First-principles data

* NiSe₂O₅ [Pbcn]: r2SCAN+U conventional cell volume 420.8 Å³, number of formula units Z 4, volume per atom 13.15 Å³
* NiCrCa₂O₆ [P4/mmm]: PET-OMat-S (machine-learned potential) volume of the unit cell (10 atoms) 110.7 Å³, volume per atom 11.07 Å³